First-principles data

Ba2Cl6Mg [I4/m]
functional: r²SCAN+rVV10
cell volume V: 460.6 Å³
number of formula units Z: 2

CsKS [P4/nmm]
functional: DFT-PBEsol
cell volume V (6 atoms): 207.5 Å³

chalcopyrite silver gallium telluride
functional: MACE-MPA-0 (machine-learned potential)
cell volume V (16 atoms): 508.4 Å³
volume per atom: 31.78 Å³

InMg3 [P63/mmc]
functional: r²SCAN-L
cell volume V: 175.1 Å³
number of atoms in the cell: 8

BaNiS2 [P4/nmm]
functional: DFT-PBE
cell volume V (8 atoms): 178.7 Å³
volume per atom: 22.33 Å³

Ba6GaN5 [P63/mcm]
functional: MACE-MPA-0 (machine-learned potential)
cell volume V (Z = 2): 610.2 Å³

B4Cr3 [Immm]
functional: SevenNet-l3i5 (machine-learned potential)
cell volume V (14 atoms): 111.9 Å³

Ag2CuSn [Pmmn]
functional: RPBE
cell volume V (Z = 2): 150.0 Å³

wurtzite-stannite copper zinc silicon sulfide
functional: DFT-PBEsol
cell volume V (16 atoms): 281.2 Å³
volume per atom: 17.58 Å³

HfRh3 [Pm-3m]
functional: LAK
cell volume V (Z = 1): 62.76 Å³

Na3O3Sc [Pm-3m]
functional: r²SCAN0
cell volume V: 87.58 Å³
number of formula units Z: 1

Al2Ru [I4/mmm]
functional: DFT-r2SCAN
cell volume V (Z = 2): 82.32 Å³

ordered K0.75Rb0.25MgBi [I4mm]
functional: DFT-HSE06
cell volume V (24 atoms): 825.5 Å³

Nb2ReTc [Fm-3m]
functional: DFT-r2SCAN
cell volume V (16 atoms): 258.2 Å³

ordered CuAl0.5Ga0.5S2 [I-4]
functional: DFT-PBEsol
cell volume V (16 atoms): 290.9 Å³

MgGeN2 (magnesium germanium nitride) [R-3m]
functional: PBE+D3(BJ)
cell volume V (hexagonal axes): 116.2 Å³
number of atoms in the cell: 12
volume per atom: 9.687 Å³